{"compound": "low cristobalite (SiO2)", "system": "(001) surface plane, slab thickness = 10.6 Å", "method": "HSE06", "mean distance to the nearest neighbour [Å]": 1.583, "distance between the film's outermost nuclei [Å]": 9.757, "shortest distance between two atoms [Å]": 1.509}
{"compound": "VCr2CoRh4", "space_group": "I4/mmm", "system": "at 1.5 GPa", "method": "PBEsol+DMFT", "largest lasting moment of a d shell in the paramagnet [μB]": 1.405, "largest instantaneous moment of a d shell [μB]": 2.491, "mass enhancement of the quasiparticles": 2.075}
{"compound": "AgGeP", "space_group": "R3m", "method": "BEEF-vdW", "formation energy [eV per atom]": -0.01}
{"compound": "Rh6Cu3AlIn2", "space_group": "C2/m", "method": "HSE06", "density of states within about 0.4 eV of the Fermi level [states/eV per atom]": 0.615}
{"compound": "potassium beryllium oxide (K10Be4O9)", "space_group": "P-1", "method": "r2SCAN", "volume [Å³ per atom]": 16.1}
{"compound": "Sc-Pt compound Sc5Pt2", "space_group": "C2/c", "method": "r2SCAN", "net magnetic moment [μB per atom]": 0.00}
{"compound": "monoclinic TiS3(10-1) on cubic GaP(110)", "method": "r2SCAN+rVV10 with HSE06 band edges", "valence offset (film less substrate) [eV]": 0.590, "conduction offset (film less substrate) [eV]": -0.536}
{"compound": "Cu4(SO4)Te", "space_group": "P1", "method": "PET-OMat, harmonic, on a structure that the potential relaxed and DFT didn't", "lowest optical phonon at Γ (negative if imaginary) by a learned potential [cm⁻¹]": 38, "highest phonon at Γ without the LO shift by a learned potential [cm⁻¹]": 1081, "lowest phonon among the waves that double the cell (negative if imaginary) by a learned potential [cm⁻¹]": 18, "most imaginary phonon (negative, or 0 if there is none) by a learned potential [cm⁻¹]": 0, "top of the phonon spectrum by a learned potential [cm⁻¹]": 1094, "mean phonon frequency by a learned potential [cm⁻¹]": 315}